DFT results

Task: estimate the HSE06 result for the P_{Se}-V_{W} associate in 2H-tungsten diselenide (P63/mmc) (remark: P_Se–v_W(-3) may not be converged; P_Se–v_W can rearrange into a lower defect; shallow levels aren't counted).
Answer: q_min (most negative stable charge) -3 e

Q: What does HSE06 give for the Mn_{Ga}-Ga_{i} associate in alpha-gallium nitride (remark: Mn_Ga–Ga_i(+1) has rearranged away from the named sites; shallow levels aren't counted)?
A: The q_min (most negative stable charge) is 1 e.

Task: estimate the HSE06 result for the V_{Te}-H_{i} associate in cubic zinc telluride (ZnTe) (F-43m) (remark: the host may rearrange around v_Te–H_i(-1); v_Te–H_i can rearrange into a lower defect; shallow levels aren't counted).
Answer: q_min (most negative stable charge) -1 e

Q: What does HSE06 give for the Y_{Ti}-V_{O} associate in anatase titanium dioxide (I41/amd) (remark: Y_Ti–v_O(+1) is lower with its parts further apart; shallow levels aren't counted)?
A: The q_min (most negative stable charge) is 1 e.

Task: estimate the HSE06 result for the Ba_{Hf}-F_{O} associate in monoclinic hafnium oxide (P21/c) (remark: shallow levels aren't counted).
Answer: q_min (most negative stable charge) -3 e